DFT results

When Fe4Al3 (space group I4/mmm) is calculated with GGA-PBEsol, the current-weighted carrier mean free path ℓ (300 K) is 4.9 nm and the magnitude of the current spin polarization is 0.0 %.

When ordered Fe3Ge0.5Si0.5 (space group P4/mmm) is calculated with GGA-PBEsol, the current-weighted carrier mean free path ℓ (300 K) is 14 nm and the conductivity spin polarization (σ_maj − σ_min)/(σ_maj + σ_min) is 37 %.